Simulation summary

At the r2SCAN+rVV10 level, monoclinic C5H5BBrNO2 (No. 14) shows a ΔE(VB1–VB2) of 0.00 eV.

At the r2SCAN meta-GGA level, cubic TiTcCoGe (No. 216) shows a ΔE(VB1–VB2) of 0.00 eV.

At the r2SCAN meta-GGA level, monoclinic BaTiNb2O8 (No. 12) shows a ΔE(VB1–VB2) of 0.07 eV.

According to r2SCAN meta-GGA, hexagonal BaLuGe4N7 (No. 186) has a ΔE(VB1–VB2) of 0.01 eV.

At the r2SCAN+rVV10 level, monoclinic Tl3PmEr2Se6 (No. 12) shows a ΔE(VB1–VB2) of 1.01 eV.

According to r2SCAN+rVV10, Tl2GeBr4 (C2/m) has a ΔE(VB1–VB2) of 1.02 eV.

According to r2SCAN meta-GGA, CsRbGa3 (I4/mmm) has a ΔE(VB1–VB2) of 0.69 eV.

At the r2SCAN+rVV10 level, rhombohedral LiAuI2 (No. 166) shows a ΔE(VB1–VB2) of 0.00 eV.

At the r2SCAN meta-GGA level, TlBi3O4I2 (Amm2) shows a ΔE(VB1–VB2) of 0.15 eV.

At the r2SCAN meta-GGA level, AgScZrS4 (Imma) shows a ΔE(VB1–VB2) of 0.00 eV.

At the r2SCAN meta-GGA level, orthorhombic SrCa2S3 (No. 71) shows a ΔE(VB1–VB2) of 0.00 eV.

At the r2SCAN+rVV10 level, monoclinic C6H8CaO7 (No. 12) shows a ΔE(VB1–VB2) of 0.16 eV.

According to r2SCAN+rVV10, monoclinic K2PmDyS4 (No. 10) has a ΔE(VB1–VB2) of 0.00 eV.

According to r2SCAN+rVV10, triclinic C6H9O9P3 (No. 2) has a ΔE(VB1–VB2) of 0.01 eV.

At the r2SCAN meta-GGA level, rhombohedral RbSc(SeO3)(SeO4) (No. 166) shows a ΔE(VB1–VB2) of 0.01 eV.

At the r2SCAN meta-GGA level, Lu11Y5O24 (P1) shows a ΔE(VB1–VB2) of 0.01 eV.

At the r2SCAN+rVV10 level, Cs2TlSbO4 (I-4) shows a ΔE(VB1–VB2) of 1.14 eV.

According to r2SCAN meta-GGA, CaCuTeF (P4/nmm) has a ΔE(VB1–VB2) of 0.00 eV.

At the r2SCAN+rVV10 level, monoclinic TlPaCl6 (No. 12) shows a ΔE(VB1–VB2) of 0.48 eV.

At the r2SCAN+rVV10 level, monoclinic Rb3La2BiSe6 (No. 12) shows a ΔE(VB1–VB2) of 0.03 eV.

At the r2SCAN+rVV10 level, orthorhombic SrHgGeSe4 (No. 40) shows a ΔE(VB1–VB2) of 0.12 eV.

At the r2SCAN+rVV10 level, orthorhombic MgZnSe2 (No. 31) shows a ΔE(VB1–VB2) of 0.01 eV.

At the r2SCAN meta-GGA level, monoclinic KAlTi2O6 (No. 15) shows a ΔE(VB1–VB2) of 0.00 eV.

According to r2SCAN meta-GGA, monoclinic PbSn(PO4)2 (No. 14) has a ΔE(VB1–VB2) of 0.00 eV.

At the r2SCAN meta-GGA level, orthorhombic MgHF (No. 31) shows a ΔE(VB1–VB2) of 1.98 eV.

At the r2SCAN meta-GGA level, monoclinic Na3ErY2S6 (No. 12) shows a ΔE(VB1–VB2) of 0.00 eV.

According to r2SCAN meta-GGA, orthorhombic NaAgSe (No. 62) has a ΔE(VB1–VB2) of 0.06 eV.

According to r2SCAN+rVV10, triclinic C12H8CuIN4 (No. 2) has a ΔE(VB1–VB2) of 0.00 eV.

According to r2SCAN+rVV10, RbCa2Br5 (Immm) has a ΔE(VB1–VB2) of 0.09 eV.

At the r2SCAN+rVV10 level, orthorhombic CuHgSeBr (No. 51) shows a ΔE(VB1–VB2) of 0.00 eV.

At the r2SCAN meta-GGA level, monoclinic TlPaTiO5 (No. 15) shows a ΔE(VB1–VB2) of 0.33 eV.

According to r2SCAN+rVV10, Ca2TeI2 (R-3m) has a ΔE(VB1–VB2) of 0.00 eV.